Calculations on Co₄Pt₅ (I4/mmm) with r²SCAN yield a formation energy relative to the convex hull of 38 meV per atom, a cohesive energy of 5.36 eV/atom, a total DOS at the Fermi energy of 0.60 per eV per atom, a bare electronic specific heat coefficient γ of 12.69 mJ/(mol K²), a ρ of 16.42 g/cc and a SOC-corrected formation energy of -0.093 eV/atom.

Calculations on La₇Ni₁₆ (I-42m) with r²SCAN yield a formation energy relative to the convex hull of 0.0 meV per atom, a cohesive energy of 4.71 eV/atom, a total DOS at the Fermi energy of 0.56 per eV per atom, a bare electronic specific heat coefficient γ of 30.4 mJ/(mol K²) and a ρ of 8.36 g/cc.